Calculations on monoclinic Cu2CdGeTe2Se2 (space group C2, monoclinic) with r2SCAN+rVV10 yield a bulk modulus of 60 GPa.

Calculations on orthorhombic CrAl2Ga2 (space group Fmmm, orthorhombic) with SevenNet-0 (machine-learned potential) yield a bulk modulus of 109 GPa.

With r²SCAN, we obtain for FeRh5Ga6 (space group Immm) a bulk modulus of 194 GPa.

With r²SCAN, we obtain for SrPt2Ga5 (space group Immm) a bulk modulus of 85 GPa.

With PBEsol, we obtain for tetragonal ordered Au3Ta0.5Nb0.5S4 (space group P-4m2, tetragonal) a bulk modulus of 42 GPa.

With PBEsol, we obtain for trigonal Os3As2 (space group P-3m1, trigonal) a bulk modulus of 245 GPa.

With r²SCAN, we obtain for tetragonal Sr2Ag4Ga3Sn (space group P-4m2, tetragonal) a bulk modulus of 61 GPa.

Calculations on triclinic BiCuS (space group P1, triclinic) with r²SCAN yield a bulk modulus of 37 GPa.

Calculations on monoclinic MnPd2 (space group C2/m, monoclinic) with r²SCAN yield a bulk modulus of 152 GPa.

Calculations on BaSrZn2Si2 (space group P4mm) with PET-OMAD-S (machine-learned potential) yield a bulk modulus of 41 GPa.

With r²SCAN, we obtain for rhombohedral Gd3YO6 (space group R-3, rhombohedral) a bulk modulus of 142 GPa.

Calculations on tetragonal Li2AgAsS4 (space group I-42m, tetragonal) with PBEsol yield a bulk modulus of 41 GPa.